When rhombohedral Sr2NI (strontium nitride iodide) in R-3m, rhombohedral is calculated with GGA-PBEsol, the elastic stiffness constant C33 is 84.80 GPa, the elastic stiffness constant C44 is 25.76 GPa, the ν (Hill average) is 0.250, the polycrystalline longitudinal sound velocity is 4.092 km s⁻¹, the v_t (polycrystal) is 2.361 km s⁻¹ and the Debye temperature derived from elastic moduli is 262.9 K. We ran HSE03 on trigonal GaB2N2P in P3m1, trigonal (constrained to the AlB2N2P lattice) and found that its theoretical direct band gap is 2.086 eV. When rhombohedral MoVC2 in R3m, rhombohedral is calculated with PET-MAD-S 1.6 (machine-learned potential), the ΔE_f is 0.17 eV/atom. We ran r²SCAN on anti-Ruddlesden-Popper Ba4Sb2O in I4/mmm, tetragonal and found that its electron effective mass for density of states calculations is 0.30 mₑ, its m*_e along the lightest axis is 0.20 mₑ, its m*_e along the heaviest axis is 0.85 mₑ, its energy of the next band above the CBM at the same k-point, relative to the CBM is 0.54 eV, its hole DOS mass is 1.08 mₑ and its lowest hole effective mass in any crystal direction is 0.27 mₑ. We ran PET-OMAD-S (machine-learned potential) on CaCu5-type LaCu5 in P6/mmm and found that its bulk modulus B_0 is 99 GPa. We ran GGA-PBEsol on tetragonal Th2O2Te3 in P4mm, tetragonal (wavelength: 633, thickness: 10) and found that its smallest principal value of ħω_p is 0.39 eV, its reflectance (633 nm) is 32 %, its negative of the ratio of the real to the imaginary part of the permittivity at 633 nm is 0.00, its CIE L* is 64, its CIELAB a* is 0.00 and its b* value is -1. We ran optB86b-vdW on triclinic HgGaI3Br in P-1, triclinic and found that its theoretical E_g (direct) is 1.83 eV. We ran PET-MAD-S 1.6 (machine-learned potential) on trigonal ordered Sn0.2Si0.8C in P3m1, trigonal and found that its G_Hill is 149.2 GPa, its aggregate Young's modulus Y (VRH) is 356.9 GPa, its elastic stiffness constant C11 is 418.3 GPa, its elastic stiffness constant C12 is 102.4 GPa, its elastic stiffness constant C13 is 58.60 GPa and its elastic stiffness constant C33 is 484.1 GPa. We ran r²SCAN on cubic CoRhPdZn in F-43m, cubic and found that its magnetic moment per atom is 0.00 μ_B/atom. We ran GGA-PBEsol on cubic NiZnSb in F-43m, cubic and found that its V/N is 16.7 Å³ per atom. We ran HSE on rhombohedral LiPbF3 in R3c, rhombohedral and found that its theoretical bandgap energy is 5.57 eV. When tetragonal Ti2RhH2 in I4/mmm, tetragonal is calculated with GGA-PBE, the ΔE_f is -0.50 eV/atom. We ran GGA-PBEsol on trigonal Ti4Mo2CN in P-3m1, trigonal and found that its lowest q = 0 optical phonon frequency ν_opt (minus sign if imaginary) is -50.64 cm^-1. We ran r2SCAN+U on Ba2Co2O5 in C2/c and found that its ΔE_f is -2.04 eV/atom. When diamond (C), doped with 10^19.1 cm⁻³ Be, grown at 1700 °C is calculated with r2SCAN, the acceptor ionization energy E_A is 0.826 eV and the μ − μ_sat is 3.34 eV. When monoclinic MgSiO3 (magnesium metasilicate) in C2/m, monoclinic (+1.5% (100) biaxial strain) is calculated with DFT-LDA, the theoretical direct band gap is 4.812 eV. In the lab, unstrained MgSiO3 (enstatite, Pbca) shows a band gap of 8.8 eV (300 K, normal-incidence specular reflectance).